When monoclinic strontium peroxide (SrO2) (C2/c, No. 15) (at 300 K) is calculated with r²SCAN, the lattice thermal conductivity is 3.7 W/(m K), the isotopically pure lattice thermal conductivity is 3.7 W/(m K), the lattice thermal conductivity in 100 nm grains is 3.0 W/(m K), the lattice thermal diffusivity is 1.6 mm²/s, the isochoric heat capacity is 2.31 MJ/(m³ K) and the heat capacity weighted anharmonic linewidth percent of frequency is 3.6.
We ran r²SCAN on rhombohedral O6TeW (R-3, No. 148) (at 600 K) and found that its lattice thermal conductivity (a) is 12 W/(m K), its lattice thermal conductivity (b) is 12 W/(m K) and its lattice thermal conductivity (c) is 16 W/(m K).
When tetragonal Cu2MoSe4 (P-42m, No. 111) (at 300 K) is calculated with r²SCAN+rVV10, the lattice thermal conductivity is 4.9 W/(m K), the isotopically pure lattice thermal conductivity is 5.0 W/(m K), the lattice thermal conductivity in 100 nm grains is 3.2 W/(m K), the lattice thermal diffusivity is 3.0 mm²/s, the isochoric heat capacity is 1.64 MJ/(m³ K) and the heat capacity weighted anharmonic linewidth percent of frequency is 1.2.
We ran r²SCAN on trigonal CDy2N2O2 (P-3m1, No. 164) (at 300 K) and found that its lattice thermal conductivity (a) is 11 W/(m K), its lattice thermal conductivity (b) is 11 W/(m K) and its lattice thermal conductivity (c) is 6.1 W/(m K).